Computed values

compound	space group	functional	result
FePt4	R-3m	r2SCAN	E_hull 112 meV/atom; cohesive energy per atom 5.62 eV per atom; total DOS at the Fermi energy 0.94 per eV per atom; unenhanced Sommerfeld coefficient γ 11.05 mJ/(mol K²); D_calc 18.76 g/cm³; DFT+SOC formation energy -0.129 eV per atom
Ti4Cr9	R-3m	r2SCAN	E_hull 156 meV/atom; cohesive energy per atom 3.70 eV per atom; total DOS at the Fermi energy 0.59 per eV per atom; unenhanced Sommerfeld coefficient γ 18.2 mJ/(mol K²); D_calc 6.37 g/cm³